Calculated properties

SrFe₂(P₂O₇)₂ (space group #2)
functional: r2SCAN+U
electron effective mass at 7° from the a axis: 17 m_e

Pb₂HfOS₃ (space group #71), in the Ba₂HfOS₃ lattice
functional: DFT-PBEsol
wavenumber of the lowest-lying optical phonon at the Brillouin zone centre (negative if imaginary): -126.1 cm⁻¹

CoIn(BO₃)₂ (space group #148)
functional: r2SCAN+U
hull distance: 29 meV atom⁻¹
density ρ: 5.31 g cm⁻³

Li2MgPt2Si2 (space group R-3m)
functional: DFT-r2SCAN
average volume per atom: 15 Å3/atom

L12 Cu3Ag (space group Pm-3m)
functional: r2SCAN+rVV10
average volume per atom: 13 Å3/atom

Fr₂PtSb₂ (space group #63)
functional: r2SCAN+rVV10
hull distance: 0.0 meV atom⁻¹
density ρ: 7.34 g cm⁻³
SOC-corrected formation energy: -0.550 eV atom⁻¹

YAlO₃ (yttrium orthoaluminate) (space group #62)
functional: DD-RSH-CAM with spin-orbit coupling
calculated bandgap difference (lowest direct − fundamental, DD-RSH-CAM): 0.00 eV

C₁₂H₁₀Co₂O₁₁S₂ (space group #15)
functional: r2SCAN+rVV10
Co magnetic moment: 2.56 μB

Pb₂(HF₂)(PF₆)F₂ (space group #2), electrons as charge carriers
functional: HSE06 with spin–orbit coupling
Seebeck coefficient at 900 K and a carrier concentration of 1e+18 cm⁻³: -810 μV/K
Seebeck coefficient at 900 K and a carrier concentration of 1e+19 cm⁻³: -611 μV/K
Seebeck coefficient at 900 K and a carrier concentration of 1e+20 cm⁻³: -412 μV/K
Seebeck coefficient at 900 K and a carrier concentration of 1e+21 cm⁻³: -212 μV/K

LiI (lithium iodide) (space group #194)
functional: r2SCAN+rVV10
minimum lithium–iodine bond distance d_min: 2.98 Å

InAl₂P₂As (010) surface (space group #8), film thickness 10.0 Å
functional: LAK
surface electron affinity χ: 4.1 eV

CaSr3S4 (space group P4/mmm), +1.5% biaxial strain in the (100) plane
functional: r2SCAN+D3(BJ)-ATM
wavenumber of the lowest-lying optical phonon at the Brillouin zone centre (negative if imaginary): 63.91 cm⁻¹
average electronic part of the relative permittivity: 4.336
long-wavelength refractive index n∞ averaged over polarisation directions: 2.082